Computed values

MACE-MPA-0 (machine-learned potential) gives Pb2SnHg2Te5 [R3m] a formation enthalpy of -0.25 eV/atom.
HSE06+D3(BJ) predicts that CeHI2 [P63/mmc] (remark: doubtful) has a calculated energy gap of 3.24 eV.
HSE12 predicts that Ag₂ZnSiO₄ [Pc] (-1% uniaxial strain along [001]) has a calculated smallest valence-to-conduction band gap at the same k-point of 2.801 eV, a strain-induced change in total energy of 0.340 meV per atom and a longitudinal stress in uniaxial tension (+) or compression (−) of -0.798 GPa.
r2SCAN meta-GGA predicts that Ba₃AgNb₂O₉ [C2/m] (remark: has imaginary modes) has a most negative phonon frequency of -40 1/cm, a largest phonon frequency in the Brillouin zone of 810 1/cm and a highest longitudinal-optic mode frequency at the Brillouin zone centre of 809 1/cm.